First-principles data

With r2SCAN meta-GGA, we obtain for 6H-SiC(0001) with a Nb3Sb overlayer an interface energy of 1.92 J m⁻².